DFT results

Calculations on Ti₃W₅ (Cmmm) with SCAN yield a unit cell volume (Z = 2) of 247.9 Å³.

Calculations on Ti₇Cr (Cmmm) with hybrid DFT (HSE06) yield a unit cell volume (Z = 2) of 263.4 Å³ and a volume per atom of 16.46 Å³.

With DFT (PBEsol), we obtain for PdAuAgIn (I4̄m2) a unit cell volume (8 atoms) of 135.4 Å³ and a volume per atom of 16.92 Å³.

With DFT (r2SCAN), we obtain for ZrTiSi (I4/mmm) a unit cell volume of 212.4 Å³ and a number of formula units Z of 4.

With DFT (PBE), we obtain for TaNbN2 (Imm2) a unit cell volume of 87.07 Å³ and a number of atoms in the cell of 8.

Calculations on Sr₂Pd₆SiB (R3̄m) with DFT (r2SCAN) yield a unit cell volume (hexagonal axes) of 542.7 Å³ and a number of atoms in the cell of 30.

With DFT (PBEsol), we obtain for MgZnO₂ (R3m) a unit cell volume (hexagonal axes) of 142.3 Å³ and a number of formula units Z of 3.

With PET-OMAD-S (machine-learned potential), we obtain for Zr₅Si₄ (R3̄m) a unit cell volume (hexagonal axes) of 530.6 Å³ and a number of formula units Z of 3.

Calculations on ScIr2P2 (P-3m1) with DFT (r2SCAN) yield a unit cell volume (Z = 1) of 79.90 Å³.

Calculations on Sr₃ZrHfTiO₉ (Amm2) with DFT (r2SCAN) yield a unit cell volume (30 atoms) of 401.9 Å³.

With r2SCAN+U, we obtain for LiFe₄GaO₈ (F4̄3m) a unit cell volume (56 atoms) of 588.6 Å³ and a volume per atom of 10.51 Å³.

With PBE+D3(BJ), we obtain for Pt₄Se₄TeS₃ (P3m1) a unit cell volume of 234.6 Å³ and a number of formula units Z of 1.

With rev-vdW-DF2, we obtain for SnCuS2 (P4mm) a unit cell volume (Z = 1) of 80.13 Å³.

With SevenNet-0 (machine-learned potential), we obtain for BaSrNb₆O₁₂ (R3m) a unit cell volume (hexagonal axes) of 763.3 Å³, a number of formula units Z of 3 and a volume per atom of 12.72 Å³.

Calculations on stannite Cu2HgGeS4 (I-42m) with DFT (PBEsol) yield a unit cell volume of 311.4 Å³ and a number of formula units Z of 2.

Calculations on LiCrGe2O6 (C2/c) with DFT (r2SCAN) yield a unit cell volume (Z = 4) of 445.3 Å³.

Calculations on Ba₂SrPbTe₄ (P2/m) with DFT (LDA) yield a unit cell volume of 298.9 Å³ and a number of formula units Z of 1.

Calculations on PbSn (Pm3̄m) with DFT (r2SCAN) yield a unit cell volume of 58.52 Å³ and a number of atoms in the cell of 2.

With hybrid DFT (HSE06), we obtain for Ba2LaTaO6 (C2/m) a unit cell volume of 321.3 Å³ and a number of atoms in the cell of 20.

Calculations on TaRuN₂ (Pmm2) with HISS+SOC yield a unit cell volume of 44.58 Å³ and a number of atoms in the cell of 4.

Calculations on HfV₂Mo₃Si₃ (Amm2) with DFT (r2SCAN) yield a unit cell volume (Z = 2) of 266.8 Å³ and a volume per atom of 14.82 Å³.

With SCAN+rVV10, we obtain for ScTiPbN (P3̄m1) a unit cell volume (Z = 2) of 128.5 Å³.

With DFT (PBE), we obtain for WZ InP a unit cell volume (4 atoms) of 105.5 Å³.

Calculations on CaFeIn (Pnma) with DFT (r2SCAN) yield a unit cell volume of 280.3 Å³, a number of formula units Z of 4 and a volume per atom of 23.36 Å³.